r2SCAN run on La2HfO5 (C2/c), (111) surface finished: surface energy = 1.20 J/m2
MACE-MPA-0 (machine-learned potential) run on LaCuCoP2 (I-4m2), (100) facet, 7.9 Å thick finished: surface energy = 1.06 J/m2
r2SCAN run on Mg8Cd15GeS24 (P1), (010) facet finished: surface energy = 0.36 J/m2
r2SCAN run on La2Rh2Sn (P4/mbm), (001) facet finished: surface energy = 0.78 J/m2
r²SCAN+rVV10 run on BaSeF (Cmce), (310) facet finished: surface energy = 0.54 J/m2
r2SCAN run on InGaNSb (Pmn21), (100) surface, 7.6 Å film finished: surface energy = 0.33 J/m2
r2SCAN run on Lu3BiO6 (Ia-3), (111) facet finished: surface energy = 0.85 J/m2
r²SCAN+rVV10 run on LaSnO (P4/nmm), (101) surface finished: surface energy = 0.77 J/m2
r2SCAN run on Pb2ZrTiO6 (Fm-3m), (210) surface finished: surface energy = 0.91 J/m2
r2SCAN run on orthorhombic holmium orthoaluminate, (001) facet finished: surface energy = 1.89 J/m2
r2SCAN run on V2Cu3Sb4 (P63/mmc), (10-10) facet finished: surface energy = 0.98 J/m2
r2SCAN run on Fe3Co (P4/mmm), (103) facet finished: surface energy = 2.75 J/m2